First-principles data

At the GGA-PBEsol level, CuGeP2 (space group I-42d) shows a conventional cell volume (Z = 4) of 293.8 Å³.
According to r2SCAN+rVV10, As3PTeS4 (space group P-1) has a conventional cell volume of 477.9 Å³ and a number of atoms in the cell of 18.
At the GGA-PBEsol level, LiLa2TaS4O2 (space group P1) shows a conventional cell volume of 194.6 Å³ and a number of formula units Z of 1.
At the GGA-PBEsol level, NiCu2Al (space group R-3m) shows a conventional cell volume (hexagonal axes, Z = 3) of 143.4 Å³.